Computed values

formula & symmetry & theory & remark & magnetic moment [μ_B/atom] \\
\hline
AlMn$_{2}$Pt & Pm, monoclinic & r2SCAN & - & 0.00 \\
CN$_{2}$O$_{2}$Pr$_{2}$ & P-3m1, trigonal & r2SCAN & 4f moments left out & 0.00 \\